First-principles data

crystal  space group  method  result
HgPb<sub>2</sub>SnS<sub>4</sub>  P2/m  DFT-PBEsol  unit cell volume 189.8 Å³; number of formula units Z 1
PtNiSi<sub>2</sub>  Pmn2<sub>1</sub>  DFT-PBE  unit cell volume 111.1 Å³; number of formula units Z 2
Ga<sub>4</sub>N<sub>3</sub>P  P-43m  DFT-PBEsol  unit cell volume (8 atoms) 106.7 Å³
Sc<sub>3</sub>PbC  Pm-3m  r²SCAN+rVV10  unit cell volume (5 atoms) 93.15 Å³; volume per atom 18.63 Å³
cubic ZnS  -  SCAN  unit cell volume 155.2 Å³; number of atoms in the cell 8
Ba<sub>2</sub>ScNbO<sub>6</sub>  P4/mmm  SevenNet-l3i5 (machine-learned potential)  unit cell volume (Z = 1) 145.7 Å³
rock-salt SrPo  -  HSEsol  unit cell volume 310.6 Å³; number of atoms in the cell 8
alpha-GeTe  R3m  optB88-vdW  unit cell volume (hexagonal axes, Z = 3) 170.4 Å³
Co<sub>2</sub>Sc<sub>3</sub>B<sub>2</sub>N<sub>3</sub>  I4/mmm  DFT-r2SCAN  unit cell volume 205.0 Å³; number of formula units Z 2
LiNi<sub>2</sub>H<sub>3</sub>  C2/m  DFT-r2SCAN  unit cell volume 155.8 Å³; number of atoms in the cell 24
Hg<sub>4</sub>TeSe<sub>3</sub>  P-43m  PBE+D3(BJ)  unit cell volume 247.7 Å³; number of formula units Z 1
Ga<sub>2</sub>AlP<sub>3</sub>  I-4m2  PET-MAD-S 1.6 (machine-learned potential)  unit cell volume 244.0 Å³; number of formula units Z 2; volume per atom 20.33 Å³
HfAuAl  P-6m2  GAM  unit cell volume (3 atoms) 54.70 Å³; volume per atom 18.23 Å³
Mn<sub>2</sub>Fe<sub>2</sub>Se<sub>5</sub>  I-4  DFT-r2SCAN  unit cell volume (Z = 4) 1101 Å³; volume per atom 30.59 Å³
cubic Laves phase Au<sub>2</sub>Bi  -  DFT-r2SCAN  unit cell volume (Z = 8) 517.9 Å³; volume per atom 21.58 Å³
Ti<sub>2</sub>CrRuN<sub>4</sub>  P3m1  SevenNet-0 (machine-learned potential)  unit cell volume 77.81 Å³; number of atoms in the cell 8
La<sub>3</sub>GaN  Pm-3m  DFT-r2SCAN  unit cell volume 130.3 Å³; number of atoms in the cell 5
Ba<sub>2</sub>Pt<sub>4</sub>AsP  F222  DFT-r2SCAN  unit cell volume (32 atoms) 862.7 Å³
AuAlSeS  Pma2  DFT (LDA)  unit cell volume 178.3 Å³; number of atoms in the cell 8; volume per atom 22.29 Å³
CsLiMgTe<sub>2</sub>  I-4m2  DFT-r2SCAN  unit cell volume 340.9 Å³; number of formula units Z 2; volume per atom 34.09 Å³
Li<sub>3</sub>AlP<sub>2</sub>  P-4m2  r²SCAN+rVV10  unit cell volume (Z = 1) 95.10 Å³; volume per atom 15.85 Å³
Ca<sub>2</sub>CdTe<sub>3</sub>  P-3m1  SCAN+rVV10  unit cell volume (Z = 1) 184.6 Å³
KCdSb  P4/nmm  DFT-r2SCAN  unit cell volume 193.0 Å³; number of atoms in the cell 6
lonsdaleite Ge  -  vdW-DF3-opt2  unit cell volume 92.69 Å³; number of atoms in the cell 4